formula	symmetry	theory	remark	result
monoclinic Nd2AlVO6	#14	r2SCAN+U	-	E(VB) − E(VB−1) in the spin channel of the valence-band maximum 0.01 eV
P6/mmm YGa2(0001) on Fm-3m CoSi2(111)	-	r2SCAN+rVV10	-	work of separation per unit area 2.77 J/m^2; minimum atom–atom distance between film and substrate 2.76 Å; Φ(YGa2) − Φ(CoSi2) -1.95 eV
triclinic CsMo4O4(P3O10)(P2O7)2	#2	r2SCAN+U shifted to the HSE06 gap	-	direct absorption onset at α = 1 μm⁻¹ 3.35 eV; computed absorption onset relative to the band gap 0.13 eV; direct absorption onset at α = 10 μm⁻¹ 4.90 eV; α at 589 nm (direct transitions only) 0.00 per μm; limiting efficiency of a 0.5-micrometre-thick solar cell based on the direct absorption spectrum 1.5 %
rhombohedral Sc2SiTe	#166	DFT (r2SCAN)	-	EPC constant λ 0.11; percentage of the electron-phonon coupling constant λ from the three lowest branches 23 %; superconducting T_c 0.00 K; anisotropic T_c 0.00 K; electronic specific heat coefficient γ including electron-phonon enhancement 1.5 mJ/(K² mol of formula units); sum of the spin-up and spin-down DOS at the Fermi energy 0.15 per eV per atom
monoclinic AuAlS2	#15	r2SCAN+rVV10 shifted to the HSE06 gap	-	long-wavelength index of refraction 2.20; electronic dielectric constant 4.85; index of refraction n for 589 nm light 2.29; optical birefringence (λ → ∞) 0.319; birefringence at 589 nm 0.348; V-number 19
triclinic Ag5(BF4)2F4	#2	DFT (r2SCAN)	-	second-order elastic constant C45 3.2 GPa; second-order elastic constant C46 0.0 GPa; second-order elastic constant C56 0.6 GPa
tetragonal WCr3	#123	DFT (r2SCAN)	-	DOS at E_F 0.20 per eV per atom
monoclinic FeNi2Ir3	#12	DFT (r2SCAN)	-	iron 3d occupation number per atom 6.5; occupied Fe 3d band center relative to the Fermi level -3.57 eV; nickel 3d occupation number per atom 8.7; occupied Ni 3d band center relative to the Fermi level -2.14 eV; iridium 5d occupation number per atom 8.0; occupied Ir 5d band center relative to the Fermi level -3.70 eV
trigonal Cs6OTe2	#164	DFT (r2SCAN)	without LO-TO splitting	highest-frequency Γ mode without LO–TO splitting 219 cm^-1
monoclinic Sr5Ga2Sn5	#12	DFT (r2SCAN)	-	L* (CIELAB colour) 74; CIE a* 0.00; b* coordinate in CIELAB colour space 2; C*_ab 2
C14H8ClCuN5O4	Cc	r2SCAN+rVV10	-	N_v at room temperature 1.2e+21 cm^-3; E(VB) − E(VB−1) in the spin channel of the valence-band maximum 0.00 eV; depth of the opposite-spin valence-band top below the VBM 0.01 eV
(101)-oriented monoclinic Ag2In2SeS3 surface	#5	r2SCAN+rVV10	-	surface energy 0.57 J/m^2
ScNbC2	P63/mmc	DFT (r2SCAN)	-	wavelength of the reflectance dip 570 nm; reflectivity at the dip 44 %
Pt3Sn2Ge2	C2/m	DFT (r2SCAN)	-	electric field gradient V_zz at Sn -5.34 ×10²¹ V/m²; Sn-site field-gradient asymmetry parameter 0.01; electric field gradient V_zz at Ge -5.99 ×10²¹ V/m²; Ge-site field-gradient asymmetry parameter 0.43; magnitude of the Ge quadrupole coupling constant 28.4 MHz; frequency of the uppermost Ge NQR line 4.66 MHz
trigonal Cd2Mg2SSe3	#156	DFT (r2SCAN)	-	mean atomic volume 26.7 Å³ per atom
Ca6PdIn5	Immm	DFT (r2SCAN)	-	rigidity modulus 19.6 GPa; E 50.7 GPa; Poisson's ratio (μ) 0.29; crystallographic density D_x 4.71 g/cm3; bulk modulus (K) 40.8 GPa; Ranganathan–Ostoja-Starzewski anisotropy index 3.7